{"compound": "C10H8O6Zn", "space_group": "C2/c", "method": "r2SCAN with spin–orbit coupling", "valence-band spin-splitting energy [meV]": 0.00, "valence-band spin-splitting coefficient α [eV Å]": 0.00, "spin-orbit-induced spin splitting in the conduction band [meV]": 0.00, "conduction-band spin-splitting constant α [eV Å]": 0.00}
{"compound": "Ti₃Zn₂Sn", "space_group": "P4/mmm, #123", "system": "in the unit cell of Ti₃Zn₂Ga", "method": "SevenNet-0 (machine-learned potential)", "lowest q = 0 optical phonon frequency ν_opt (minus sign if imaginary) [cm-1]": 94.57}
{"compound": "Ba2ZnGa2", "space_group": "Immm", "method": "r2SCAN meta-GGA", "shear modulus [GPa]": 12.0, "modulus of elasticity [GPa]": 32.0, "Poisson's ratio": 0.33, "density [g cm⁻³]": 5.20, "incompressibility K [GPa]": 31.5, "elastic anisotropy index Aᵁ": 22}
{"compound": "C6H10Cl4N4Sn", "space_group": "P-1", "system": "at 2 GPa", "method": "HSE06+D3", "atomic volume [A^3/atom]": 12}
{"compound": "V₂Ni₅Pt₂", "space_group": "P1̄, #2", "method": "r2SCAN meta-GGA", "magnetic moment per atom [μB per atom]": 0.0}
{"compound": "Cs2Na3TlO4", "space_group": "P21/c", "system": "(001) surface, ending in Na over Na and O, from the bulk band edges", "method": "HSE06 hybrid DFT", "surface electron affinity (EA) [eV]": 1.0}
{"compound": "YHSe", "space_group": "P6̄m2, #187", "system": "start: r²SCAN", "method": "GW (G₀W₀@r2SCAN)", "calculated E_gap [eV]": 2.7}
{"compound": "Co₃(PO₄)₂·8H₂O", "space_group": "C2/m, #12", "method": "r2SCAN+U+rVV10", "electron effective mass along a direction 3° from [001] [m_e]": 48}
{"compound": "ErPtSi", "space_group": "Pnma, #62", "method": "r2SCAN meta-GGA", "electronic DOS at the Fermi energy [per eV per atom]": 0.39}
{"compound": "ZrC(110) covered by NiAl(110)", "method": "r2SCAN+rVV10", "interfacial separation [angstrom]": 2.06}
{"compound": "CaSc₂TiO₆", "space_group": "R3, #146", "system": "electrons in the conduction band", "method": "r2SCAN with spin–orbit coupling", "remark": "The electrons are so heavy that they may hop rather than move in bands, which the calculation assumes", "highest power factor normalised by the relaxation time at room temperature [×10¹⁰ W/(m K² s)]": 15, "highest power factor normalised by the relaxation time at 600 K [×10¹⁰ W/(m K² s)]": 16, "highest power factor normalised by the relaxation time at 900 K [×10¹⁰ W/(m K² s)]": 14}
{"compound": "Rb₄InI₅", "space_group": "I4, #79", "method": "r2SCAN+rVV10", "electron effective mass m* [m_e]": 0.51}
{"compound": "RbKMnF6", "space_group": "F-43m", "method": "r2SCAN+U", "ΔE_hull [meV/atom]": 7, "density [g cm⁻³]": 3.39}
{"compound": "Y3Rh2Pd", "space_group": "P4/mmm", "method": "r2SCAN meta-GGA", "atomic volume [A^3/atom]": 20}
{"compound": "Ca₂InSi₂", "space_group": "Cmmm, #65", "method": "r2SCAN meta-GGA", "hyperbolic spectral bandwidth Δ(ħω) [eV]": 0.00, "average interband dielectric loss factor ε″ over the 800–2500 nm band": 15}
{"compound": "Fe₂Pd", "space_group": "I4/mmm, #139", "method": "r2SCAN meta-GGA", "maximum magnetic moment on an individual atom [Bohr magnetons]": 3.07, "μ_0M_s [T]": 1.87, "absolute DOS spin polarization at EF [%]": 72, "energy of the lowest non-ferromagnetic order relative to the ferromagnetic state [meV per magnetic atom]": 9.3}
{"compound": "K2PdH4", "space_group": "I4/mmm", "system": "holes", "method": "HSE06 with spin–orbit coupling", "remark": "The holes are so heavy that they may hop rather than move in bands, which the calculation assumes", "thermoelectric power at room temperature and a carrier density of 1e+18 cm⁻³ [μV/K]": 778, "thermoelectric power at room temperature and a carrier density of 1e+19 cm⁻³ [μV/K]": 580, "thermoelectric power at room temperature and a carrier density of 1e+20 cm⁻³ [μV/K]": 382, "thermoelectric power at room temperature and a carrier density of 1e+21 cm⁻³ [μV/K]": 189}
{"compound": "Cs₂V₂O₅", "space_group": "C2/m, #12", "method": "r2SCAN+U", "ΔE_hull [meV/atom]": 44, "density [g cm⁻³]": 4.72}
{"compound": "Sc₆Sn₂O", "space_group": "Fm3̄m, #225", "method": "r2SCAN meta-GGA", "electronic DOS at the Fermi energy [per eV per atom]": 0.53}
{"compound": "Sc3Ir2Ga3", "space_group": "P-62m", "method": "r2SCAN meta-GGA", "calculated E_gap [eV]": 0.0}
{"compound": "ordered CdS₀.₅Se₀.₅", "space_group": "R3̄m, #166", "system": "sheared by +4.5% between the [11̄00] and [112̄0] axes", "method": "HSE12s", "calculated minimum direct band gap [eV]": 0.805}
{"compound": "Ge₂MoO₆", "space_group": "C2/c, #15", "method": "r2SCAN+U", "Mo quadrupolar coupling magnitude [MHz]": 4.14, "highest-frequency Mo NQR line [MHz]": 1.21}
{"compound": "Cd3HgSeTe3", "space_group": "P3m1", "method": "HSE06 hybrid DFT", "formation energy per atom [eV atom⁻¹]": -0.5}
{"compound": "La₄ZnSe₃", "space_group": "I4/mmm, #139", "method": "r2SCAN+rVV10", "bulk elastic modulus [GPa]": 67}